DFT results

[DFT-HSE06] RbInO2 (R-3m): cell volume (hexagonal axes) = 185.8 Å³, number of atoms in the cell = 12
[DFT-PBE] lithium strontium orthosilicate (I-42m): cell volume V (16 atoms) = 183.2 Å³, volume per atom = 11.45 Å³
[r2SCAN+rVV10] K4PdP2Cl2 (Ima2): unit cell volume (36 atoms) = 1041 Å³
[PET-OMat-S (machine-learned potential)] intermetallic W4Cr9 (R-3m): unit-cell volume (hexagonal axes, Z = 3) = 510.8 Å³
[r2SCAN+rVV10] LiBi3S5 (lithium bismuth sulfide) (P-1): cell volume V (Z = 2) = 448.7 Å³, volume per atom = 24.93 Å³
[DFT-PBEsol] Th4N4BrCl3 (I4mm): unit cell volume (24 atoms) = 461.1 Å³, volume per atom = 19.21 Å³
[DFT-r2SCAN] intermetallic SrCoNi4 (Cmmm): cell volume V = 172.4 Å³, number of atoms in the cell = 12
[DFT (LDA)] intermetallic Pd2Sn3 (P63/mmc): cell volume (Z = 2) = 206.6 Å³
[BEEF-vdW] intermetallic SrPt2Cu3 (P6/mmm): cell volume (Z = 1) = 107.3 Å³, volume per atom = 17.88 Å³
[r2SCAN+rVV10] AlGe14VO32 (Cmmm): cell volume = 888.0 Å³, number of atoms in the cell = 96
[DFT-PBEsol] NbSF2 (P4/mmm): cell volume (4 atoms) = 76.88 Å³
[DFT-PBEsol] Hg2TeS (R-3m): cell volume (hexagonal axes) = 285.2 Å³, number of formula units Z = 3